{"compound": "tetragonal Sc₃AgIn₂", "space_group": "P4/mmm, No. 123", "method": "GGA-PBEsol", "cell volume V (6 atoms) [Å³]": 125.6}
{"compound": "PbTeO3", "space_group": "P21/m", "method": "r2SCAN+rVV10", "cell volume V (Z = 2) [Å³]": 168.2, "volume per atom [Å³]": 16.82}
{"compound": "clausthalite (PbSe)", "method": "AM05", "cell volume V [Å³]": 233.7, "number of formula units Z": 4}
{"compound": "Mo", "space_group": "Im-3m", "method": "GGA-PBEsol", "cell volume V (2 atoms) [Å³]": 30.63}
{"compound": "orthorhombic CrNiAuPd", "space_group": "Pmmm, No. 47", "method": "GGA-PBEsol", "cell volume V (Z = 1) [Å³]": 55.03, "volume per atom [Å³]": 13.76}
{"compound": "Cu2TiF8", "space_group": "P-1", "method": "r2SCAN+U", "cell volume V (Z = 1) [Å³]": 141.6}
{"compound": "Y3AsSe3", "space_group": "R3m", "method": "GGA-PBEsol", "cell volume V (hexagonal axes) [Å³]": 486.0, "number of formula units Z": 3, "volume per atom [Å³]": 23.14}
{"compound": "trigonal InAl₂P₃", "space_group": "P3m1, No. 156", "method": "MACE-MPA-0 (machine-learned potential)", "cell volume V (6 atoms) [Å³]": 135.3}
{"compound": "tetragonal MgIr₂O₆", "space_group": "P4₂/mnm, No. 136", "method": "r²SCAN", "cell volume V [Å³]": 189.7, "number of atoms in the cell": 18}
{"compound": "tetragonal ZrPt₂Ni", "space_group": "P4/mmm, No. 123", "method": "GGA-PBEsol", "cell volume V [Å³]": 59.79, "number of formula units Z": 1, "volume per atom [Å³]": 14.95}
{"compound": "rhombohedral C₃Si₅", "space_group": "R3m, No. 160", "method": "SevenNet-0 (machine-learned potential)", "cell volume V (hexagonal axes) [Å³]": 294.1, "number of atoms in the cell": 24, "volume per atom [Å³]": 12.26}
{"compound": "tetragonal SrMgSb₂", "space_group": "I4/mmm, No. 139", "method": "r2SCAN+rVV10", "cell volume V (Z = 4) [Å³]": 473.6}